Calculated properties

PbSn3 (P-4m2), (110) surface by r²SCAN+rVV10 -> surface energy σ 0.66 J/m^2
RuSbS (P21/c), (11-1) surface by r²SCAN+rVV10 -> surface energy σ 1.51 J/m^2
RbBa7W8O32 (P1), (112) surface by r2SCAN meta-GGA -> surface energy σ 0.52 J/m^2
AlBN₂ (R3m, no. 160), (11-20) surface, 8.5 Å film by PET-OMAD-S (machine-learned potential) -> surface energy σ 1.26 J/m^2